Computed values

NaLiAgP (sodium lithium silver phosphide) (F-43m) by DFT (r2SCAN) => volume of the unit cell 259.0 Å³, number of atoms in the cell 16
HfPo (P6_3/mmc) by DFT-PBEsol => volume of the unit cell 98.40 Å³, number of formula units Z 2
Y4AsSb3 (Cmmm) by DFT-PBEsol => volume of the unit cell 437.7 Å³, number of formula units Z 2, volume per atom 27.36 Å³
LaIr3Pt2 (P6/mmm) by hybrid DFT (HSE06) => volume of the unit cell 107.1 Å³, number of formula units Z 1, volume per atom 17.86 Å³
RhNb4S8 (rhodium niobium sulfide) (P6_3/mmc) by DFT (r2SCAN) => volume of the unit cell (26 atoms) 464.4 Å³, volume per atom 17.86 Å³
Li2MgNb4O8 (lithium magnesium niobium oxide) (P2/m) by DFT (r2SCAN) => volume of the unit cell (15 atoms) 155.9 Å³, volume per atom 10.39 Å³
CaMg2Bi2 intermetallic (P-3m1) by PBE0 => volume of the unit cell (5 atoms) 150.6 Å³
HgGa2 intermetallic (P-3m1) by r2SCAN+rVV10 => volume of the unit cell (3 atoms) 59.70 Å³
NbVN2 (niobium vanadium nitride) (P3m1) by PET-MAD-S 1.6 (machine-learned potential) => volume of the unit cell (4 atoms) 47.29 Å³, volume per atom 11.82 Å³
FeIn2 intermetallic (Fmmm) by DFT-PBEsol (remark: not the ground state) => volume of the unit cell 445.6 Å³, number of formula units Z 8, volume per atom 18.57 Å³
PtSiS (Pbca) by hybrid DFT (HSE06) => volume of the unit cell (24 atoms) 392.4 Å³, volume per atom 16.35 Å³
YAuSi (yttrium gold silicide) (P6_3/mmc) by DFT (r2SCAN) => volume of the unit cell (Z = 2) 124.1 Å³, volume per atom 20.68 Å³